Calculated properties

r2SCAN meta-GGA predicts that F6HoTl [#148] has an energy of formation of -3.19 eV/atom. AM05 gives CaCdCl6In2 [#146] an energy of formation of -1.42 eV/atom. LAK gives B2HfO5 [#14] an energy of formation of -3.01 eV/atom. r2SCAN+rVV10 gives C11H12F3NO2 [#4] an energy of formation of -0.45 eV/atom. r2SCAN+U predicts that Cu3Fe4O12Pr [#204] has an energy of formation of -1.56 eV/atom. MS1 predicts that PS2Sc4Se [#10] (remark: doubtful: it includes the strain energy of another functional's geometry) has an energy of formation of -1.81 eV/atom. HSE06 hybrid DFT predicts that CoHf2IrLa [#63] has an energy of formation of -0.42 eV/atom. DFT-LDA gives Ag9Cu [#47] (remark: doubtful: it includes the strain energy of another functional's geometry) an energy of formation of 0.07 eV/atom. DFT (PBEsol) gives ZnAs2 [I4122] an energy of formation of -0.06 eV/atom. As measured, ZnAs2 (P21/c) has a formation enthalpy of -10 kcal/mol (298 K). r2SCAN meta-GGA gives CeO5Pu [#15] an energy of formation of -3.01 eV/atom. r2SCAN meta-GGA gives Hf4PdC3 [R-3m] an energy of formation of -0.95 eV/atom. r2SCAN meta-GGA gives La5Ru2Zn [I4/mcm] an energy of formation of -0.29 eV/atom. r2SCAN meta-GGA gives LaMg3P3 [#148] an energy of formation of -1.07 eV/atom. TPSS gives Al2Ga2AsSb3 [Pmm2] an energy of formation of -0.18 eV/atom. rev-vdW-DF2 predicts that BrLa5S4 [#166] has an energy of formation of -2.10 eV/atom. r2SCANh gives AgAl7In8O24 [#187] an energy of formation of -2.34 eV/atom. r2SCAN meta-GGA predicts that Ba2CoNbO6 [#139] has an energy of formation of -2.71 eV/atom. r2SCAN meta-GGA predicts that cotunnite HfO2 has an energy of formation of -3.69 eV/atom. Experimentally, HfO2 (monoclinic, P21/c) has a formation enthalpy of -1144.7 kJ/mol (298 K). DFT-LDA gives CdSn2Y [#123] an energy of formation of -0.53 eV/atom. r2SCAN meta-GGA gives Na2SeO4 [Cmcm] an energy of formation of -1.47 eV/atom. When Na2SeO4 (Fddd) is measured, the formation enthalpy is -1076.5 kJ/mol (298.15 K, critically evaluated selected value, solution calorimetry). r2SCAN+rVV10 predicts that InKSSe2Si [#12] has an energy of formation of -0.85 eV/atom. r2SCAN+rVV10 predicts that Cl5PbTl3 [#76] has an energy of formation of -1.30 eV/atom. r2SCAN+U predicts that BaF7MgNi [#14] has an energy of formation of -3.20 eV/atom. r2SCAN+rVV10 predicts that Mg3GaBi2 [C2/m] has an energy of formation of -0.15 eV/atom.